Compound	Symmetry	Method	Result
Cs4O2F3	C2/c, #15	r²SCAN+rVV10	average Bader volume per Cs atom 34.4 Å³; average Bader volume per O atom 15.0 Å³; average Bader volume per F atom 18.5 Å³
GaIr2Mg	P4/mmm, #123	r2SCAN meta-GGA	average Bader volume per Mg atom 4.5 Å³; average Bader volume per Ir atom 20.6 Å³; average Bader volume per Ga atom 10.4 Å³
C8H15NO6	P1, #1	r²SCAN+rVV10	average Bader volume per C atom 7.0 Å³; average Bader volume per H atom 5.2 Å³; average Bader volume per O atom 16.5 Å³; average Bader volume per N atom 12.2 Å³
Sc2Ru5InSi2	P4/mbm	r2SCAN meta-GGA	average Bader volume per Sc atom 10.6 Å³; average Bader volume per Ru atom 19.7 Å³; average Bader volume per In atom 15.9 Å³; average Bader volume per Si atom 9.8 Å³
Sn2BaO3	Pnna, #52	r2SCAN meta-GGA	average Bader volume per Ba atom 26.1 Å³; average Bader volume per Sn atom 25.4 Å³; average Bader volume per O atom 16.3 Å³
Sn3ZnLa4	Pmm2, #25	r2SCAN meta-GGA	average Bader volume per La atom 27.4 Å³; average Bader volume per Zn atom 29.4 Å³; average Bader volume per Sn atom 37.6 Å³
WPuN3	R3c, #161	r2SCAN meta-GGA	average Bader volume per Pu atom 17.3 Å³; average Bader volume per W atom 9.7 Å³; average Bader volume per N atom 11.9 Å³
CuPdNb3	I4mm, #107	r2SCAN meta-GGA	average Bader volume per Nb atom 16.3 Å³; average Bader volume per Pd atom 18.3 Å³; average Bader volume per Cu atom 13.9 Å³
LaCoNi2Ga4	R-3m	r2SCAN meta-GGA	average Bader volume per La atom 23.8 Å³; average Bader volume per Co atom 11.9 Å³; average Bader volume per Ni atom 14.8 Å³; average Bader volume per Ga atom 15.8 Å³
Ni2MnY2	Immm, #71	r2SCAN meta-GGA	average Bader volume per Y atom 16.4 Å³; average Bader volume per Mn atom 19.2 Å³; average Bader volume per Ni atom 21.1 Å³
Ba2TlKI6	R3, #146	r²SCAN+rVV10	average Bader volume per K atom 23.0 Å³; average Bader volume per Tl atom 34.4 Å³; average Bader volume per Ba atom 30.1 Å³; average Bader volume per I atom 59.3 Å³
C14H26NiO6	P-1, #2	r²SCAN+rVV10	average Bader volume per Ni atom 8.7 Å³; average Bader volume per H atom 6.1 Å³; average Bader volume per C atom 9.0 Å³; average Bader volume per O atom 14.0 Å³